First-principles data

Ti6CN3 in P2_1/m, No. 11 by DFT-r2SCAN => total spin moment 0.00 μB per formula unit